Q: What does r²SCAN+D4 give for LiC32O4N2H33 [P1]?
A: The net moment per formula unit is 0.00 μB.

Q: What does DFT-r2SCAN give for tetragonal Pd4Fe [I4/m]?
A: The total spin moment per formula unit is 4.57 μB.

Q: What does DFT-r2SCAN give for tetragonal Zn2Pt2LaH [I4/mmm]?
A: The net magnetic moment is 0.00 μB per formula unit.

Q: What does DFT-PBEsol give for cubic Pd4AuDy [F-43m] (remark: another spin order may be lower)?
A: The magnetic moment is 5.00 μB per formula unit.

Task: estimate the DFT-r2SCAN result for tetragonal V3Zn2Ag2YO12 [I41/acd].
Answer: total magnetic moment per formula unit 0.00 μB

Q: What does DFT-r2SCAN give for monoclinic CoCu4Li3O8 [C2/m] (remark: the magnetic order is undecided)?
A: The net magnetic moment is 1.65 μB per formula unit.

Q: What does DFT-HSE06 give for BeCdGe2P4 [I-4]?
A: The net magnetic moment is 0.00 μB/formula unit.

Task: estimate the r²SCAN+rVV10 result for orthorhombic Pd3CrAs2 [Ibam] (remark: another spin order may be lower).
Answer: magnetic moment 2.27 μB per formula unit

Task: estimate the WC result for orthorhombic Ni2PtFe [Cmmm] (remark: another spin order may be lower).
Answer: net moment m per formula unit 4.51 Bohr magnetons

Task: estimate the PBEsol+SOC result for tetragonal AuFePd2 [P4/mmm].
Answer: net magnetic moment 3.58 μB/formula unit

Task: estimate the MVS result for tetragonal CrBa2O4 [I4/mmm] (remark: another spin order may be lower).
Answer: net magnetic moment 2.00 μB/formula unit

Task: estimate the r²SCAN+D3 result for trigonal GaBaSiH [P-3m1].
Answer: net moment m per formula unit 0.00 Bohr magnetons